Computed values

crystal, symmetry, method, result
YMg2Ni2, I4/mmm, DFT-r2SCAN, energy above the hull (EAH) 84 meV atom⁻¹; energy of cohesion 3.54 eV atom⁻¹; DOS(EF) 0.62 per eV per atom; Sommerfeld constant without mass enhancement 7.30 mJ/(mol K²); crystal density 4.64 g/cc
Mn2RuTe6, P-31m, r2SCAN+rVV10, energy above the hull (EAH) 102 meV atom⁻¹; energy of cohesion 3.49 eV atom⁻¹; DOS(EF) 0.55 per eV per atom; Sommerfeld constant without mass enhancement 11.61 mJ/(mol K²); crystal density 7.06 g/cc; formation enthalpy with spin-orbit coupling -0.311 eV atom⁻¹
VRuPd2, P4/mmm, PBEsol+DMFT, linear specific heat coefficient γ 9.240 mJ/(mol K²)
Na2Ni2TiS4, C2/m, DFT-r2SCAN, energy above the hull (EAH) 30 meV atom⁻¹; energy of cohesion 4.20 eV atom⁻¹; DOS(EF) 0.38 per eV per atom; Sommerfeld constant without mass enhancement 8.10 mJ/(mol K²); crystal density 3.71 g/cc
CaNi2F6, P-31m, r2SCAN+U, Cv (T = 50 K) 29.7 J/(mol K); Cv (T = 100 K) 85.5 J/(mol K); Cv (T = 200 K) 160.2 J/(mol K); Cv (T = 298 K) 190.8 J/(mol K); Cv (T = 600 K) 215.1 J/(mol K); Cv (T = 1000 K) 221.4 J/(mol K)
Nb10FeCo, I4/mmm, PBEsol+DMFT, linear specific heat coefficient γ 36.11 mJ/(mol K²)
Ca2MgPt4Ge3, P-4m2, DFT-r2SCAN, energy above the hull (EAH) 23 meV atom⁻¹; energy of cohesion 4.90 eV atom⁻¹; DOS(EF) 0.56 per eV per atom; Sommerfeld constant without mass enhancement 13.2 mJ/(mol K²); crystal density 9.70 g/cc; formation enthalpy with spin-orbit coupling -0.855 eV atom⁻¹
La3Zn4Si4, Immm, DFT-r2SCAN, energy above the hull (EAH) 5 meV atom⁻¹; energy of cohesion 3.95 eV atom⁻¹; DOS(EF) 0.33 per eV per atom; Sommerfeld constant without mass enhancement 8.6 mJ/(mol K²); crystal density 5.82 g/cc
La4CuAu2Sb8, I-42m, r2SCAN+rVV10, energy above the hull (EAH) 21 meV atom⁻¹; energy of cohesion 4.30 eV atom⁻¹; DOS(EF) 0.39 per eV per atom; Sommerfeld constant without mass enhancement 13.8 mJ/(mol K²); crystal density 8.12 g/cc; formation enthalpy with spin-orbit coupling -0.904 eV atom⁻¹
Mn5Fe, C2/m, DFT-r2SCAN, energy above the hull (EAH) 24 meV atom⁻¹; energy of cohesion 3.44 eV atom⁻¹; DOS(EF) 0.65 per eV per atom; Sommerfeld constant without mass enhancement 9.18 mJ/(mol K²); crystal density 6.82 g/cc
HfAuAl2, P4/mmm, DFT-r2SCAN, energy above the hull (EAH) 48 meV atom⁻¹; energy of cohesion 4.77 eV atom⁻¹; DOS(EF) 0.35 per eV per atom; Sommerfeld constant without mass enhancement 3.32 mJ/(mol K²); crystal density 10.46 g/cc; formation enthalpy with spin-orbit coupling -0.546 eV atom⁻¹
CaAuGe, Pnma, DFT-r2SCAN, energy above the hull (EAH) 0.0 meV atom⁻¹; energy of cohesion 3.92 eV atom⁻¹; DOS(EF) 0.24 per eV per atom; Sommerfeld constant without mass enhancement 1.74 mJ/(mol K²); crystal density 8.16 g/cc; formation enthalpy with spin-orbit coupling -0.803 eV atom⁻¹
Ti4WC4N, R-3m, PBEsol+DMFT, linear specific heat coefficient γ 9.94 mJ/(mol K²)
Ba2HfS4, I4/mmm, r2SCAN+rVV10, Cv (T = 50 K) 69.3 J/(mol K); Cv (T = 100 K) 118.3 J/(mol K); Cv (T = 200 K) 152.6 J/(mol K); Cv (T = 298 K) 163.8 J/(mol K); Cv (T = 600 K) 171.5 J/(mol K); Cv (T = 1000 K) 173.6 J/(mol K)
Fe2Ge3, R-3c, DFT-r2SCAN, energy above the hull (EAH) 243 meV atom⁻¹; energy of cohesion 3.99 eV atom⁻¹; DOS(EF) 0.70 per eV per atom; Sommerfeld constant without mass enhancement 8.25 mJ/(mol K²); crystal density 7.04 g/cc
Y2Au3Al4Sn, P-4m2, DFT-r2SCAN, energy above the hull (EAH) 66 meV atom⁻¹; energy of cohesion 4.29 eV atom⁻¹; DOS(EF) 0.30 per eV per atom; Sommerfeld constant without mass enhancement 7.0 mJ/(mol K²); crystal density 8.22 g/cc; formation enthalpy with spin-orbit coupling -0.705 eV atom⁻¹